First-principles data

compound, symmetry, method, result
GaAlNSb, "R3m, #160", PET-OMAD-S (machine-learned potential), volume of the conventional unit cell (hexagonal axes) 421.5 Å³; number of atoms in the cell 24
LiCaC₂N, "P6₃mc, #186", r2SCAN+rVV10, unit cell volume 126.1 Å³; number of atoms in the cell 10
Ruddlesden-Popper dibarium stannate, -, DFT (PBEsol), cell volume V 230.0 Å³; number of atoms in the cell 14
Ta5W3, Im-3m, EAM (force field), unit cell volume (Z = 2) 272.8 Å³; volume per atom 17.05 Å³
Ce2Pd2Pb, P4/mbm, DFT (PBEsol), conventional cell volume 225.9 Å³; number of atoms in the cell 10
RuNbO₄, "Cmmm, #65", MACE-MPA-0 (machine-learned potential), conventional cell volume 140.0 Å³; number of atoms in the cell 12
MoSi₂C₃, "Imm2, #44", DFT (PBE), unit-cell volume 136.5 Å³; number of atoms in the cell 12
Na3PrN, P4/nmm, DFT (r2SCAN), unit cell volume 582.0 Å³; number of formula units Z 4
Zr₆AgSn, "Pm-3, #200", PET-OMAD-S (machine-learned potential), volume of the conventional unit cell (8 atoms) 168.0 Å³
Ca2Sb2O7, C2/m, Hartree-Fock, cell volume (22 atoms) 358.4 Å³
InGa₃N₃Sb, "Cm, #8", DFT (r2SCAN), unit-cell volume (16 atoms) 299.1 Å³
TiSn₇O₁₆, "C2, #5", r2SCAN+rVV10, unit cell volume (Z = 2) 555.4 Å³